1. Ti$_3$RhAl$_2$N (No. 227): r2SCAN occupation n_2p per N atom 4.1, normalized first moment of the occupied N 2p projected density of states about E$_F$ -4.94 eV